ordered ScHf₁.₅Zr₀.₅ (C2/c)
functional: DFT-r2SCAN
electric field gradient V_zz at Sc: 1.59 ×10²¹ V/m²
η_Q(Sc): 0.61
absolute value of the nuclear quadrupole coupling constant of scandium: 8.48 MHz
highest zero-field quadrupole resonance frequency of the Sc nuclei: 1.75 MHz
electric field gradient V_zz at Zr: 6.69 ×10²¹ V/m²
η_Q(Zr): 0.05

Sn₄CdS₄Te (I4/m), same cell size and shape as Pb₄CdS₄Te
functional: sX-LDA
calculated lowest direct bandgap: 1.038 eV

NaSr₂AcF₈ (Pmmm)
functional: DFT-r2SCAN
b-axis hole effective mass: 1.4 m_e

AuGaI3Br (P1)
functional: r²SCAN+rVV10
density-of-states mass m_d* for holes: 3.4 m_e
valence band effective density of states N_v at 300 K: 1.6e+20 cm^-3
energy spacing of the two uppermost valence bands: 0.43 eV